Calculated properties

tetragonal Fe2PtMnNi4 (P4/mmm)
functional: DFT-LDA
unit cell volume: 87.70 Å³
number of atoms in the cell: 8

tetragonal AlAs (P42/mnm)
functional: DFT-LDA
unit cell volume: 188.6 Å³
number of formula units Z: 4

rhombohedral MoCoSi4 (R-3m)
functional: MACE-MPA-0 (machine-learned potential)
unit cell volume (hexagonal axes): 252.9 Å³
number of formula units Z: 3

orthorhombic LiMnPO4 (Fdd2)
functional: MACE-MPA-0 (machine-learned potential)
remark: not the ground state
unit cell volume (Z = 8): 625.4 Å³